DFT results

Hg$_{3}$ZnSeSTe$_{2}$ [Cm] by LDA → unit cell volume 449.7 Å³, number of atoms in the cell 16, volume per atom 28.10 Å³
strontium titanate [P4mm] by PET-OMat-S (machine-learned potential) → unit cell volume 61.72 Å³, number of atoms in the cell 5
NbVO$_{5}$ [Pnma] by r²SCAN+rVV10 → unit cell volume 389.5 Å³, number of atoms in the cell 28, volume per atom 13.91 Å³
TaVO4 [Cmmm] by PBE → unit cell volume 135.4 Å³, number of formula units Z 2